{"compound": "Er2CTe", "space_group": "R-3m", "method": "r2SCAN+rVV10", "density [g/cm³]": 9.27, "energy above competing phases [meV/atom]": 8, "states at Fermi level [per eV per atom]": 0.10}
{"compound": "amorphous La60Al21Zr10Ta9 oxide", "method": "r2SCAN+rVV10", "remark": "a learned potential made the glass", "density [g/cm³]": 5.948, "Young's modulus [GPa]": 97.693, "mean coordination of the cations": 6.198, "mean bond length [Å]": 2.306, "formation energy [eV/atom]": -3.593}
{"compound": "Ti₃Zn", "space_group": "I4/mmm", "method": "r2SCAN meta-GGA", "density [g/cm³]": 5.36}
{"compound": "Al₇In₅N₇", "space_group": "P3m1", "method": "r2SCAN meta-GGA", "density [g/cm³]": 5.21, "cohesive energy [eV/atom]": 4.89, "states at Fermi level [per eV per atom]": 0.11}
{"compound": "O₈Ru₃", "space_group": "R3", "method": "r2SCAN meta-GGA", "density [g/cm³]": 6.00, "energy above competing phases [meV/atom]": 165, "cohesive energy [eV/atom]": 4.60, "states at Fermi level [per eV per atom]": 0.49}
{"compound": "Y2Th2Cr8Al5GeC6", "space_group": "Amm2", "method": "r2SCAN meta-GGA", "density [g/cm³]": 6.45, "energy above competing phases [meV/atom]": 32, "cohesive energy [eV/atom]": 5.13, "states at Fermi level [per eV per atom]": 0.27}
{"compound": "AgP₃Se₆", "space_group": "C2", "method": "r2SCAN+D4", "density [g/cm³]": 4.65, "energy above competing phases [meV/atom]": 15}
{"compound": "B₆Fe₂Gd₅", "space_group": "R3̄m", "method": "r2SCAN meta-GGA", "density [g/cm³]": 7.86}
{"compound": "As₄SiZn₃", "space_group": "Pmna", "method": "r2SCAN+rVV10", "density [g/cm³]": 5.08, "cohesive energy [eV/atom]": 2.93, "states at Fermi level [per eV per atom]": 0.475}
{"compound": "Er₃Ge₁₃Rh₄", "space_group": "Pm3̄n", "method": "r2SCAN meta-GGA", "density [g/cm³]": 8.68}
{"compound": "CaO₆Sc₂Ti", "space_group": "R3̄", "method": "r2SCAN meta-GGA", "density [g/cm³]": 3.452, "mean distance to the nearest neighbour [Å]": 2.033, "lattice constant a [Å]": 5.292, "lattice constant c [Å]": 16.30, "mean distance from the Ti site to its 6 nearest neighbours [Å]": 1.981}
{"compound": "Li₁₆Mn₇MoO₄₈Te₈", "space_group": "R3", "method": "HSE06 hybrid DFT", "density [g/cm³]": 5.19, "energy above competing phases [meV/atom]": 97}